According to MACE-MPA-0+D3(BJ) (machine-learned potential), LaAsIn2O6 [P-3m1] has a volume of the unit cell (Z = 1) of 147.2 Å³.

According to DFT-LDA, trigonal In$_4$N$_2$PSb [P3m1] has a unit cell volume (8 atoms) of 170.8 Å³ and a volume per atom of 21.35 Å³.

According to DFT (PBEsol), monoclinic WZrN$_2$O$_2$ [Pc] has a cell volume (Z = 2) of 130.4 Å³.

According to r2SCAN meta-GGA, orthorhombic RhYGe$_2$ [Immm] has a conventional cell volume of 601.9 Å³ and a number of formula units Z of 8.

At the r²SCAN+D3(BJ) level, rhombohedral HgMgSe$_2$ [R$\bar{3}$m] shows a volume of the unit cell (hexagonal axes) of 330.0 Å³ and a number of formula units Z of 3.

At the r2SCAN meta-GGA level, Ca2LaYGa4Ge4 [C2/m] shows a conventional cell volume of 545.5 Å³ and a number of formula units Z of 2.

According to r2SCAN meta-GGA, PbMgC2O6 [R-3] has a unit cell volume (hexagonal axes) of 349.0 Å³, a number of formula units Z of 3 and a volume per atom of 11.63 Å³.

According to r2SCAN meta-GGA, triclinic CsBa$_7$Ir$_{12}$O$_{38}$ [P1] has a unit cell volume of 852.6 Å³ and a number of formula units Z of 1.

According to DFT-LDA, orthorhombic SnPb$_3$Se$_4$ [Cmmm] has a unit cell volume (16 atoms) of 426.5 Å³ and a volume per atom of 26.66 Å³.

At the MACE-MPA-0 (machine-learned potential) level, tetragonal TiCaO$_2$S [P4/mmm] shows a volume of the unit cell (Z = 1) of 74.15 Å³.

At the PET-OMAD-S+D3(BJ) (machine-learned potential) level, rhombohedral Al$_3$GaIn$_3$Sb$_7$ [R3m] shows a cell volume V (hexagonal axes) of 1269 Å³ and a number of atoms in the cell of 42.

According to r²SCAN+U, Ca3YV4O12 [Pm] has a volume of the unit cell (20 atoms) of 217.0 Å³.

At the r²SCAN+D3 level, pyrite CoS$_2$ shows a volume of the conventional unit cell (Z = 4) of 165.8 Å³ and a volume per atom of 13.82 Å³.

At the r2SCAN meta-GGA level, orthorhombic PdCs$_2$I$_5$Br [Fmm2] shows a cell volume V (Z = 4) of 1485 Å³.

According to DFT (PBE), Nb5Si3 [I4/mcm] has a conventional cell volume of 518.7 Å³ and a number of atoms in the cell of 32.

At the DFT (PBEsol) level, Ga3As2Sb [I-4m2] shows a unit cell volume (Z = 2) of 300.0 Å³.

According to r2SCAN meta-GGA, rhombohedral PtIr [R$\bar{3}$m] has a volume of the unit cell (hexagonal axes) of 177.0 Å³ and a number of atoms in the cell of 12.

According to optB88-vdW, tetragonal GaSrN [P4/nmm] has a volume of the unit cell of 115.4 Å³ and a number of atoms in the cell of 6.

At the PET-OMat-S (machine-learned potential) level, tetragonal RhYC [P4$_2$/mmc] shows a unit cell volume (Z = 2) of 99.58 Å³.

According to r2SCAN meta-GGA, monoclinic Rh$_8$CdNa$_3$O$_{16}$ [Pm] has a cell volume V of 296.2 Å³ and a number of atoms in the cell of 28.

According to HSE06 hybrid DFT, tetragonal W$_2$ZrSi$_2$ [P4/mbm] has a unit cell volume of 155.2 Å³ and a number of formula units Z of 2.

At the DFT (PBEsol) level, tetragonal PtFe$_4$ [I4/mmm] shows a unit cell volume (Z = 2) of 121.2 Å³.

At the HSE12s level, trigonal Ga$_2$Ti$_6$N [P$\bar{3}$m1] shows a conventional cell volume (Z = 1) of 131.7 Å³ and a volume per atom of 14.64 Å³.

At the r2SCAN meta-GGA level, Zr2RuAl3 [P63/mmc] shows a unit cell volume of 205.2 Å³ and a number of formula units Z of 2.